Simulation summary

- tetragonal ZnSrAsF in P4/nmm, zinc vacancy (V_Zn), in the growth that favours it most: r2SCAN with HSE06 band edges formation energy with Fermi level at valence band top (charge 0) 1.58 eV, formation energy with Fermi level at valence band top (charge -1) 1.62 eV, formation energy with Fermi level at valence band top (charge -2) 1.78 eV
- tetragonal SiS2 in I-42d, S on Si's site, in the growth that favours it most: r2SCAN with HSE06 band edges formation energy with Fermi level at valence band top (charge +2) 0.75 eV, formation energy with Fermi level at valence band top (charge +1) 1.29 eV, formation energy with Fermi level at valence band top (charge 0) 2.53 eV, formation energy with Fermi level at valence band top (charge -1) 4.85 eV, formation energy with Fermi level at valence band top (charge -2) 7.75 eV, formation energy with Fermi level at valence band top (charge -3) 12.07 eV
- tetragonal CuCaSF in P4/nmm, fluorine-on-sulfur antisite defect (F_S), in the growth that favours it most: r2SCAN with HSE06 band edges (remark: further charges may be stable) formation energy with Fermi level at valence band top (charge +1) 1.25 eV, formation energy with Fermi level at valence band top (charge 0) 2.68 eV, formation energy with Fermi level at valence band top (charge -1) 3.95 eV
- ZnWO4 in P2/c, interstitial O, in the growth that favours it most: r2SCAN with HSE06 band edges (remark: further charges may be stable) formation energy with Fermi level at valence band top (charge +1) 1.84 eV, formation energy with Fermi level at valence band top (charge 0) 3.23 eV, formation energy with Fermi level at valence band top (charge -1) 6.67 eV, formation energy with Fermi level at valence band top (charge -2) 9.62 eV
- monoclinic lithium peroxide in C2/m, chlorine replacing oxygen (Cl_O), in equilibrium with the phases into which the crystal would decompose: r2SCAN with HSE06 band edges formation energy with Fermi level at valence band top (charge +1) 1.35 eV, formation energy with Fermi level at valence band top (charge 0) 2.46 eV, formation energy with Fermi level at valence band top (charge -1) 5.09 eV
- InNbO4 in C2/m, In vacancy, in the growth that favours it most: r2SCAN with HSE06 band edges (remark: further charges may be stable) formation energy with Fermi level at valence band top (charge -3) 10.43 eV
- rhombohedral LaGaO3 in R-3c, La vacancy, in the growth that favours it most: r2SCAN with HSE06 band edges (remark: further charges may be stable) formation energy with Fermi level at valence band top (charge +3) 3.97 eV, formation energy with Fermi level at valence band top (charge +1) 4.47 eV, formation energy with Fermi level at valence band top (charge 0) 5.64 eV, formation energy with Fermi level at valence band top (charge -1) 6.88 eV, formation energy with Fermi level at valence band top (charge -2) 7.23 eV, formation energy with Fermi level at valence band top (charge -3) 8.58 eV
- BiInS3 in Pnma, interstitial Bi, in the growth that favours it most: r2SCAN+rVV10 with HSE06 band edges (remark: further charges may be stable; From another starting structure this defect rearranged the whole cell, so a lower form exists, its energies are upper limits, and its levels may be wrong) formation energy with Fermi level at valence band top (charge +3) -2.61 eV, formation energy with Fermi level at valence band top (charge +1) 0.48 eV
- tetragonal InZn₂AgTe₄ in I-42m, indium vacancy (V_In), in the growth that favours it most: r2SCAN+rVV10 with HSE06 band edges (remark: further charges may be stable) formation energy with Fermi level at valence band top (charge +1) 1.85 eV, formation energy with Fermi level at valence band top (charge 0) 1.86 eV, formation energy with Fermi level at valence band top (charge -2) 2.92 eV, formation energy with Fermi level at valence band top (charge -3) 4.03 eV
- zinc telluride, aluminum replacing zinc (Al_Zn), in the growth that favours it most: r2SCAN+rVV10 with HSE06 band edges formation energy with Fermi level at valence band top (charge +1) -0.84 eV, formation energy with Fermi level at valence band top (charge -1) 3.56 eV
- tetragonal SnMgAg₂S₄ in P-42m, tin vacancy (V_Sn), in the growth that favours it most: r2SCAN with HSE06 band edges (remark: further charges may be stable) formation energy with Fermi level at valence band top (charge +2) 1.34 eV, formation energy with Fermi level at valence band top (charge +1) 2.01 eV, formation energy with Fermi level at valence band top (charge 0) 2.92 eV, formation energy with Fermi level at valence band top (charge -1) 4.51 eV, formation energy with Fermi level at valence band top (charge -2) 6.02 eV, formation energy with Fermi level at valence band top (charge -3) 7.90 eV
- ZnSn2O5 in Cmcm, Fe on Sn's site, in the growth that favours it most: r2SCAN with HSE06 band edges (remark: further charges may be stable) formation energy with Fermi level at valence band top (charge +1) 0.00 eV, formation energy with Fermi level at valence band top (charge 0) 0.92 eV, formation energy with Fermi level at valence band top (charge -1) 2.56 eV
- SiO2 in C2221, Al on Si's site, in the growth that favours it most: r2SCAN with HSE06 band edges (remark: further charges may be stable) formation energy with Fermi level at valence band top (charge 0) 1.59 eV, formation energy with Fermi level at valence band top (charge -1) 4.33 eV
- SrCu2GeS4 in P3221, Sb on Ge's site, in the growth that favours it most: r2SCAN with HSE06 band edges formation energy with Fermi level at valence band top (charge +1) 0.38 eV, formation energy with Fermi level at valence band top (charge 0) 1.55 eV, formation energy with Fermi level at valence band top (charge -1) 2.91 eV
- orthorhombic CdCsP₃O₉ in Pnma, indium replacing cadmium (In_Cd), in the growth that favours it most: r2SCAN with HSE06 band edges formation energy with Fermi level at valence band top (charge +1) -3.41 eV, formation energy with Fermi level at valence band top (charge 0) 1.76 eV, formation energy with Fermi level at valence band top (charge -1) 6.59 eV
- YMgInS4 in Imma, Sn on In's site, in the growth that favours it most: r2SCAN with HSE06 band edges formation energy with Fermi level at valence band top (charge +1) -1.22 eV, formation energy with Fermi level at valence band top (charge 0) 0.48 eV